{"compound": "CaAg4Sb", "space_group": "#216", "method": "PET-MAD-S 1.6 (machine-learned potential)", "unit cell volume [Å³]": 499.2, "number of formula units Z": 4}
{"compound": "Ag2Al2SeS3", "space_group": "#5", "method": "MACE-MPA-0 (machine-learned potential)", "volume of the conventional unit cell [Å³]": 362.7, "number of formula units Z": 2}
{"compound": "Ti3Sn", "space_group": "#221", "method": "HISS", "conventional cell volume [Å³]": 71.01, "number of formula units Z": 1, "volume per atom [Å³]": 17.75}
{"compound": "Sr2Cu7O9", "space_group": "P42/mmc", "method": "HSE06", "volume of the conventional unit cell (Z = 2) [Å³]": 412.6}
{"compound": "elpasolite Rb2NaAlF6", "space_group": "#225", "method": "r2SCAN", "volume of the unit cell [Å³]": 566.0, "number of atoms in the cell": 40, "volume per atom [Å³]": 14.15}
{"compound": "Sc8AsP3Sb4", "space_group": "#139", "method": "PBEsol+SOC", "unit cell volume [Å³]": 690.3, "number of atoms in the cell": 32, "volume per atom [Å³]": 21.57}
{"compound": "InGaNAs", "space_group": "Pmm2", "method": "PET-OMat-S (machine-learned potential)", "unit-cell volume (Z = 1) [Å³]": 77.86}
{"compound": "ordered W0.5Mo0.5Ru", "space_group": "#123", "method": "r2SCAN", "unit cell volume (4 atoms) [Å³]": 58.82}
{"compound": "HfS", "space_group": "P63mc", "method": "r2SCAN", "conventional cell volume (Z = 2) [Å³]": 83.25}
{"compound": "tistarite (dititanium trioxide)", "method": "SevenNet-l3i5 (machine-learned potential)", "volume of the conventional unit cell (hexagonal axes, Z = 6) [Å³]": 316.5}
{"compound": "MgMnCr5Te8", "space_group": "C2/m", "method": "r2SCAN", "cell volume V [Å³]": 751.2, "number of atoms in the cell": 30}
{"compound": "GaAl3P3Sb", "space_group": "#160", "method": "LDA", "unit cell volume (hexagonal axes) [Å³]": 525.8, "number of formula units Z": 3}
{"compound": "silver monoiodide", "space_group": "#221", "method": "PBEsol", "unit cell volume [Å³]": 52.30, "number of formula units Z": 1, "volume per atom [Å³]": 26.15}
{"compound": "CaMnGe", "space_group": "#129", "method": "r2SCAN", "unit cell volume [Å³]": 128.2, "number of atoms in the cell": 6}
{"compound": "LaYRhGe", "space_group": "Amm2", "method": "HSE06", "conventional cell volume (Z = 2) [Å³]": 191.0}
{"compound": "ZrVP", "space_group": "#139", "method": "SevenNet-l3i5 (machine-learned potential)", "unit cell volume [Å³]": 185.8, "number of formula units Z": 4}
{"compound": "tetragonal yttrium dicarbide", "space_group": "#139", "method": "PBEsol", "volume of the conventional unit cell [Å³]": 80.78, "number of formula units Z": 2, "volume per atom [Å³]": 13.46}
{"compound": "GeSiO4", "space_group": "Pmn21", "method": "PBEsol", "cell volume V [Å³]": 103.6, "number of atoms in the cell": 12}
{"compound": "Nb8Ni3Pt", "space_group": "#12", "method": "optPBE-vdW", "unit cell volume [Å³]": 386.9, "number of atoms in the cell": 24, "volume per atom [Å³]": 16.12}
{"compound": "Mg2ZnAs2", "space_group": "#156", "method": "HSE06", "volume of the conventional unit cell [Å³]": 100.9, "number of atoms in the cell": 5}
{"compound": "HfNb2CN2", "space_group": "I4mm", "method": "r2SCAN", "unit cell volume (12 atoms) [Å³]": 135.6}
{"compound": "SnGe5S2Te4", "space_group": "Cm", "method": "HSE06", "volume of the unit cell (Z = 2) [Å³]": 633.5}
{"compound": "GaAl2AsSb2", "space_group": "#156", "method": "MACE-MPA-0 (machine-learned potential)", "cell volume (Z = 1) [Å³]": 164.8, "volume per atom [Å³]": 27.46}
{"compound": "TiAu4", "space_group": "#87", "method": "r2SCAN", "conventional cell volume [Å³]": 169.5, "number of atoms in the cell": 10}
{"compound": "Al2Ga2AsPSb2", "space_group": "#6", "method": "PBE+D3", "conventional cell volume [Å³]": 205.6, "number of atoms in the cell": 8, "volume per atom [Å³]": 25.70}
{"compound": "Zn2WGeO6", "space_group": "#146", "method": "PBE", "unit cell volume (hexagonal axes) [Å³]": 375.3, "number of atoms in the cell": 30}
{"compound": "TlAgSe", "space_group": "#62", "method": "r2SCAN", "cell volume V [Å³]": 297.2, "number of atoms in the cell": 12}
{"compound": "Cu2BiSbS2Cl4", "space_group": "#38", "method": "PBEsol+D3(BJ)", "conventional cell volume [Å³]": 396.2, "number of atoms in the cell": 20, "volume per atom [Å³]": 19.81}
{"compound": "Pt3NiAl4", "space_group": "#146", "method": "r2SCAN", "cell volume (hexagonal axes, Z = 3) [Å³]": 335.3}
{"compound": "Cs2WO4", "space_group": "Pnma", "method": "r2SCAN", "unit cell volume (Z = 4) [Å³]": 657.2}
{"compound": "Sr4Al3Ge", "space_group": "#25", "method": "r2SCAN", "unit-cell volume (Z = 1) [Å³]": 258.8, "volume per atom [Å³]": 32.35}
{"compound": "LuInGa2O6", "space_group": "#146", "method": "PET-MAD-S 1.6 (machine-learned potential)", "volume of the unit cell (hexagonal axes, 30 atoms) [Å³]": 339.5}